DFT results

Within r2SCAN+rVV10, In1 Sb1 Se4 (P2/m, monoclinic) is found to have an imaginary part of the interband dielectric function at 3 eV of 6.1 and an imaginary part of the interband dielectric function at 5 eV of 15.